| formula | symmetry | system | method | remark | maximum PF/τ at 300 K [×10¹⁰ W/(m K² s)] | maximum PF/τ at 600 K [×10¹⁰ W/(m K² s)] | maximum PF/τ at 900 K [×10¹⁰ W/(m K² s)] |
|---|---|---|---|---|---|---|---|
| KAl(CO3)(OH)2 (potassium aluminum carbonate hydroxide) | Cmcm | holes in the valence band | HSE06 + spin-orbit coupling | - | 6.9 | 10 | 9.9 |
| SrLa2HfO6 | R3 | holes in the valence band | r2SCAN + spin-orbit coupling | - | 21 | 26 | 26 |
| 1T-platinum disulfide | - | holes in the valence band | r2SCAN + spin-orbit coupling | The undoped crystal's own electrons and holes change the coefficient by 10 μV/K or more up to 10¹⁸ per cm³ at 600 K and up to 10¹⁹ at 900 K, and the second set's often at heavier doping and lower temperature too. Those values, of which some even have their sign reversed, hang on the gap, and on giving electrons and holes the same relaxation time. r2SCAN usually makes a gap too narrow. HSE06 gives these bands a gap of 1.29 eV | 25 | 57 | 96 |
| SrTiGe2O7 | C2 | electron carriers | r2SCAN + spin-orbit coupling | The electrons are so heavy that they may hop rather than move in bands, which the calculation assumes | 9.1 | 6.5 | 5.2 |